With DFT-r2SCAN, we obtain for TaCoAl2 in P4/mmm an average QTAIM atomic volume of Ta of 19.6 Å3, an average QTAIM atomic volume of Co of 19.6 Å3 and an average QTAIM atomic volume of Al of 8.2 Å3.
Calculations on monoclinic Ac2AuAs2O in C2/m, monoclinic with DFT-r2SCAN yield an average QTAIM atomic volume of Ac of 24.0 Å3, an average QTAIM atomic volume of Au of 26.8 Å3, an average QTAIM atomic volume of As of 28.1 Å3 and an average QTAIM atomic volume of O of 15.3 Å3.
With DFT-r2SCAN, we obtain for Ag2GeTeO6 in P-31c an average QTAIM atomic volume of Ag of 18.0 Å3, an average QTAIM atomic volume of Ge of 6.1 Å3, an average QTAIM atomic volume of Te of 8.9 Å3 and an average QTAIM atomic volume of O of 12.9 Å3.
With r2SCAN+rVV10, we obtain for triclinic C26H22CuN8O12 in P-1, triclinic an average QTAIM atomic volume of Cu of 9.8 Å3, an average QTAIM atomic volume of C of 8.2 Å3, an average QTAIM atomic volume of O of 17.7 Å3, an average QTAIM atomic volume of N of 13.1 Å3 and an average QTAIM atomic volume of H of 4.7 Å3.